First-principles data

Within r2SCAN meta-GGA, orthorhombic ZrFeP [Pnma] is found to have a conventional cell volume (Z = 4) of 174.7 Å³ and a volume per atom of 14.56 Å³.
monoclinic Pd3Zn8 [C2/m] was studied in r2SCAN meta-GGA, where its conventional cell volume equals 305.8 Å³ and its number of atoms in the cell equals 22.
cubic Sc4MgCu3 [Im-3m] was studied in r2SCAN meta-GGA, where its conventional cell volume (Z = 2) equals 291.7 Å³.
Within PET-OMat-S (machine-learned potential), tetragonal Bi2Ta3NbGe4Sb2 [I4mm] is found to have a conventional cell volume of 483.1 Å³, a number of formula units Z of 2 and a volume per atom of 20.13 Å³.
orthorhombic BiMgO2Br [Amm2] was studied in r2SCAN+rVV10, where its conventional cell volume (Z = 2) equals 180.6 Å³.
Within r2SCAN meta-GGA, tetragonal CrPd12Al3 [P4/mmm] is found to have a conventional cell volume of 233.1 Å³, a number of formula units Z of 1 and a volume per atom of 14.57 Å³.
trigonal MgSiN2 [P3m1] was studied in SevenNet-l3i5 (machine-learned potential), where its conventional cell volume (Z = 1) equals 44.85 Å³ and its volume per atom equals 11.21 Å³.
Within HSE06+D3, triclinic ScHfC2N5 [P-1] is found to have a conventional cell volume (Z = 2) of 182.3 Å³.
Within GGA-PBEsol, orthorhombic Hf6Co4Si3Ge3 [Amm2] is found to have a conventional cell volume of 485.0 Å³ and a number of formula units Z of 2.
tetragonal MgZrPd2 [I4/mmm] was studied in GGA-PBEsol, where its conventional cell volume equals 135.7 Å³ and its number of atoms in the cell equals 8.
Within r2SCAN meta-GGA, CsCl-type BaS is found to have a conventional cell volume of 56.38 Å³ and a number of atoms in the cell of 2.
tetragonal CoAl3 [P4/mmm] was studied in EAM (force field), where its conventional cell volume equals 60.79 Å³ and its number of formula units Z equals 1.
Within SevenNet-0 (machine-learned potential), cubic NaLi3Nb4O12 [Im-3m] is found to have a conventional cell volume of 510.4 Å³, a number of atoms in the cell of 40 and a volume per atom of 12.76 Å³.
tetragonal Ni6CoSi7 [P4/mmm] was studied in MACE-MPA-0 (machine-learned potential), where its conventional cell volume (Z = 1) equals 154.5 Å³.
Within GGA-PBEsol, tetragonal In2AsSb [P-4m2] is found to have a conventional cell volume of 124.4 Å³ and a number of formula units Z of 1.
rhombohedral Pb3CdTe4 [R-3m] was studied in PET-OMat-S (machine-learned potential), where its conventional cell volume (hexagonal axes, Z = 3) equals 809.9 Å³ and its volume per atom equals 33.75 Å³.
Within PET-OMat-S (machine-learned potential), rhombohedral MgAc4HgGe2 [R-3m] is found to have a conventional cell volume (hexagonal axes) of 759.4 Å³ and a number of formula units Z of 3.
orthorhombic NaLiCaI4 [Pnma] was studied in r2SCAN meta-GGA, where its conventional cell volume (28 atoms) equals 1050 Å³.
Within PET-OMat-S (machine-learned potential), tetragonal ScTiCo2 [I4/mmm] is found to have a conventional cell volume (Z = 2) of 113.4 Å³.
Within r2SCAN meta-GGA, orthorhombic HfSi [Cmmm] is found to have a conventional cell volume of 69.89 Å³ and a number of atoms in the cell of 4.
Within GGA-PBE, Hf3Pt15Cu2 [P4mm] is found to have a conventional cell volume (20 atoms) of 315.6 Å³.
Within GGA-PBEsol, trigonal In7Sn2 [P-31m] is found to have a conventional cell volume of 232.1 Å³ and a number of atoms in the cell of 9.
Within GGA-PBEsol, Zn2CdS3 [Cmc21] is found to have a conventional cell volume of 502.8 Å³ and a number of formula units Z of 4.
orthorhombic Ba3Al2Si2 [Immm] was studied in PET-OMAD-S (machine-learned potential), where its conventional cell volume (Z = 2) equals 423.0 Å³.
Within r2SCAN+rVV10, monoclinic NaPaCl5 [C2/c] is found to have a conventional cell volume (28 atoms) of 862.1 Å³.
Within r2SCAN meta-GGA, tetragonal RbReO4 [I41/a] is found to have a conventional cell volume (24 atoms) of 450.2 Å³.
hexagonal ZnSn3 [P63/mmc] was studied in GGA-PBEsol, where its conventional cell volume equals 190.4 Å³ and its number of atoms in the cell equals 8.
AgAlSSe [Cc] was studied in GGA-PBE, where its conventional cell volume (Z = 4) equals 373.6 Å³ and its volume per atom equals 23.35 Å³.
Within vdW-DF3-opt2, cubic VSi [P213] is found to have a conventional cell volume (8 atoms) of 105.4 Å³.
Within r2SCAN meta-GGA, hexagonal HfZrO2 [P-6] is found to have a conventional cell volume of 151.9 Å³ and a number of formula units Z of 3.
Within r2SCAN meta-GGA, KAgPb2 [Cmcm] is found to have a conventional cell volume of 485.9 Å³ and a number of atoms in the cell of 16.
Within r2SCAN+U, monoclinic MnP2O7 [C2/m] is found to have a conventional cell volume of 592.8 Å³ and a number of formula units Z of 4.